crystal & space group & system & functional & result \\
\hline
AgAu4Sb & Cmmm & - & r2SCAN & Vzz at the Ag nucleus -4.70 ×10²¹ V/m²; Ag quadrupolar asymmetry parameter ηQ 0.54; Vzz at the Sb nucleus 1.20 ×10²¹ V/m²; Sb quadrupolar asymmetry parameter ηQ 0.24; Sb quadrupolar coupling constant CQ (absolute value) 15.7 MHz; highest NQR transition frequency for Sb 4.67 MHz \\
Hf3ZnIn2 & P4/mmm & - & r2SCAN & ρλ product along the least favorable axis 57.5 ×10⁻¹⁶ Ω m² \\
Ti4SnPN2 & P-6m2 & - & r2SCAN & formation energy from the elements -1.4 eV atom⁻¹ \\
ordered HfS1.75Se0.25 & Cm & ultrathin sheet, thickness of 2 layers & MS0 & CBM depth below vacuum 5.1 eV \\
W3B2 & P4/mbm & - & r2SCAN & imaginary part of the dielectric constant due to interband transitions at 0.5 eV 82; imaginary part of the dielectric constant due to interband transitions at 0.75 eV 94; imaginary part of the dielectric constant due to interband transitions at 1 eV 48; imaginary part of the dielectric constant due to interband transitions at 1.25 eV 35; imaginary part of the dielectric constant due to interband transitions at 1.5 eV 43; imaginary part of the dielectric constant due to interband transitions at 2 eV 23 \\
Sn3Se2I2 & C2/m & - & r²SCAN+rVV10 & effective mass of electrons 0.34 m0 \\
La3Ge3Cl2 & C2/m & (010) surface, ending in La3Ge3Cl2 over La3Ge3Cl2 & r²SCAN+rVV10 & surface energy γ 1.2 J m⁻² \\
CaRhZn2Ga & Imm2 & - & r2SCAN & second-order elastic constant C44 37.8 GPa; second-order elastic constant C55 38.2 GPa; second-order elastic constant C66 37.2 GPa \\
rutile stannic oxide & P42/mnm & Bi_Sn & the study of a defect (r²SCAN, against HSE06's band edges) & mid-gap defect formation energy in the most favourable chemical-potential limit 0.75 eV \\
PbPrO2Cl & P21/m & - & r2SCAN & average volume per atom 22 A^3/atom \\
CaTi2O4 & Cmcm & - & r²SCAN+U & max. atomic-sphere spin moment ms 0.64 μB; energy difference E_non-AM − EAM between the most stable non-altermagnetic and altermagnetic orders -94 meV per magnetic atom \\
IrSi3As2 & P1 & - & r2SCAN & square root of the a-axis mean-square displacement of As at 298 K 0.068 Å; b-axis RMS displacement of As at 298 K 0.066 Å; rms thermal displacement of As atoms parallel to c at 298 K 0.068 Å \\
HgTe & P3221 & - & HSE06 & smallest HSE06 direct gap between the first and second conduction bands near the band edge (up to 5 eV) 0.93 eV \\
RbLaO2 & R-3m & - & r2SCAN & calculated minimum vertical gap between the valence and conduction bands 3.87 eV; calculated E_gap with SO coupling 3.79 eV \\
InClF2 & C2221 & - & r²SCAN+rVV10 & average volume per atom 17 A^3/atom \\
HfVCl6 & P-31c & - & r²SCAN+U+rVV10 & ΔE_hull 0.0 meV atom⁻¹; mass per unit volume 3.75 g/cm^3; formation enthalpy with spin-orbit coupling -1.925 eV atom⁻¹ \\